LaRh2B2O (I4/mmm, tetragonal) by r2SCAN-L -> unit-cell volume (Z = 2) 153.8 Å³
KGaBr3 (R3c) by PET-OMat-S (machine-learned potential) -> cell volume (hexagonal axes, 30 atoms) 951.0 Å³
SrZnOTe (P63mc, hexagonal) by MACE-MPA-0 (machine-learned potential) -> unit-cell volume 192.1 Å³, number of formula units Z 2
Ag4PbCl6 (Cm) by r2SCAN+rVV10 -> unit cell volume (Z = 2) 510.0 Å³